Computed values

Task: estimate the HSE06 + spin-orbit coupling result for mobile electrons in Hf2O9Sr3Ti (P-3m1).
Answer: maximum PF/τ at room temperature with a Seebeck coefficient of at least 100 μV/K in magnitude 17 ×10¹⁰ W/(m K² s)

Q: What does r²SCAN + spin-orbit coupling give for hole-type charge carriers in O3PbZr (P21/c)?
A: The peak τ-scaled power factor σS²/τ at room temperature is 18 ×10¹⁰ W/(m K² s), the peak τ-scaled power factor σS²/τ at 600 K is 20 ×10¹⁰ W/(m K² s) and the peak τ-scaled power factor σS²/τ at 900 K is 19 ×10¹⁰ W/(m K² s).